tetragonal tungsten oxytetrachloride (WOCl4) (space group I4)
functional: r²SCAN+rVV10
frequency of the highest optical mode at Γ with LO–TO splitting: 930 1/cm

Sm5Ir2Bi (space group I4/mcm), (001) surface
functional: r2SCAN
electron work function: 3.64 eV

Ba2CaIr3O12 (space group C2/m)
functional: r2SCAN
calculated E_g (with SOC): 0.00 eV

monoclinic LaRh2NiB (space group P2/m), cobalt substituting for nickel (Co(Ni)), site fraction 1/6
functional: PET-OMat-S (machine-learned potential)
substitutional energy: 0.41 eV

rhombohedral Y8P3OSe4 (space group R-3m)
functional: r2SCAN
average partial charge on yttrium by Bader partitioning: 1.76 e
average partial charge on phosphorus by Bader partitioning: -2.13 e
average partial charge on oxygen by Bader partitioning: -1.59 e
average partial charge on selenium by Bader partitioning: -1.51 e

hexagonal Hf4C2BiS (space group P-6m2)
functional: r2SCAN
spectral width of the indefinite-permittivity range: 0.00 eV
⟨ε_2^inter⟩ (800–2500 nm): 31

monoclinic C6H16Cl4CoN2 (space group C2/c)
functional: r²SCAN+rVV10
n-type DOS effective mass: 14 mₑ
effective DOS N_c (T = 300 K): 1.4e+21 cm^-3
CB1–CB2 separation within the CBM spin channel: 0.00 eV
ΔE from CBM to opposite-spin CBM: 2.36 eV
effective hole mass for density of states calculations: 19 mₑ
valence band effective density of states N_v at 300 K: 2.2e+21 cm^-3

hexagonal ScSeF (space group P6_3/mmc)
functional: r2SCAN
remark: without LO-TO splitting
ω_max(Γ): 362 1/cm

rhombohedral La4YSc3Se8 (space group R-3m)
functional: r2SCAN
remark: metallic, and in good metals electrons carry most of the heat
K/G: 2.15
speed of sound (longitudinal): 4.62 km/s
transverse sound velocity: 2.47 km/s
Debye velocity: 2.76 km/s
θ_Debye: 282 K
κ_ph,min: 0.63 W/(m K)

monoclinic Pb3Sn3Se5S (space group Cm)
functional: vdW-DF3-opt2
E_exf: 31.1 meV/Å^2

monoclinic SnTiTe4 (space group P2/m), external pressure of 1.5 GPa
functional: optB88-vdW
calculated band gap: 0.00 eV

orthorhombic LaRuSn2 (space group Cmcm)
functional: r2SCAN
modulus of rigidity (G): 37.3 GPa
Young's modulus of elasticity: 98.6 GPa
ν: 0.32
mass density: 8.40 g cm⁻³
bulk modulus −V(∂P/∂V): 89.4 GPa
elastic anisotropy (universal index): 1.5

Lu5Co4Si14 (space group P21/c)
functional: r2SCAN
net spin moment: 0.05 Bohr magnetons per atom

tetragonal MgBeSn2P4 (space group I-4), oxygen substituting for phosphorus (O(P)), in the growth environment that most promotes this defect
functional: r²SCAN with HSE06 band edges
formation energy with the Fermi level at midgap: 2.94 eV

tetragonal strontium hydride chloride (SrHCl) (space group P4/nmm), mobile electrons
functional: r²SCAN + spin-orbit coupling
thermoelectric power at 300 K and a carrier density of 1e+18 cm⁻³: -419 μV K⁻¹
thermoelectric power at 300 K and a carrier density of 1e+19 cm⁻³: -227 μV K⁻¹
thermoelectric power at 300 K and a carrier density of 1e+20 cm⁻³: -76 μV K⁻¹

LaYGa2Zn2 (space group P-3m1)
functional: PBEsol
ΔE_f: -0.59 eV atom⁻¹

rhombohedral Bi2SnSe4 (space group R-3m), free holes
functional: r²SCAN + spin-orbit coupling
remark: The undoped crystal's own electrons and holes change the coefficient by 10 μV/K or more up to 10¹⁹ per cm³ at 300 K, up to 10²⁰ at 600 K and up to 10²⁰ at 900 K, and the second set's often at heavier doping and lower temperature too. Those values hang on the gap, and on giving electrons and holes the same relaxation time. r2SCAN usually makes a gap too narrow. HSE06 gives these bands a gap of 0.20 eV
maximum S²σ/τ at 300 K: 41 ×10¹⁰ W/(m K² s)
maximum S²σ/τ at 600 K: 80 ×10¹⁰ W/(m K² s)
maximum S²σ/τ at 900 K: 88 ×10¹⁰ W/(m K² s)

Cs2KCuF6 double perovskite
functional: r²SCAN and HSE06
position of the strongest infrared absorption band: 465 1/cm
intensity of the strongest IR band: 991 km/mol
total IR intensity: 1601 km/mol
ω_LO,max: 509 1/cm

film of cubic CdF2 (111) on monoclinic Gd3BiO3 (001)
functional: r²SCAN+rVV10
work of interfacial separation: 1.28 J/m²
shortest nearest-neighbor distance across the interface: 2.21 Å
interface dipole Δ: 2.19 eV

monoclinic CaCuScTe3 (space group C2/m)
functional: r²SCAN+rVV10
ΔE_f: -1.18 eV atom⁻¹

rhombohedral CrV3Se6 (space group R3)
functional: r2SCAN
distance between the nearest chromium and selenium atoms: 2.51 Å
distance between the nearest vanadium and selenium atoms: 2.53 Å

tetragonal LiSrPdP2 (space group I-4m2)
functional: r2SCAN
volume per atom: 17.6 Å³/atom

orthorhombic KTl4I5 (space group Immm)
functional: r²SCAN+rVV10
phonon free energy at 50 K: 6 meV/atom
phonon free energy at 100 K: -8 meV/atom
phonon free energy at 200 K: -54 meV/atom
phonon free energy at 298 K: -111 meV/atom
phonon free energy at 600 K: -333 meV/atom
phonon free energy at 1000 K: -687 meV/atom

cubic BTO
functional: r2SCAN
mass density: 6.08 g cm⁻³
decomposition energy (negative if stable): 9 meV/atom
cohesive energy: 6.43 eV atom⁻¹
expt.: density 6 g/cm³ (cubic perovskite)